Compound & Space group & Theory & Remark & Magnetic moment [μB/formula unit] \\
\hline
Co7Cu3 & Amm2, no. 38 & optPBE-vdW & another spin order may be lower & 10.86 \\
BaGe2Se5 & Fd-3m & r2SCAN+rVV10 & - & 0.00 \\
PaReO6 & R-3, no. 148 & r2SCAN & - & 0.00 \\
CoMnSi2N4 & P21, no. 4 & r2SCAN & - & 0.00 \\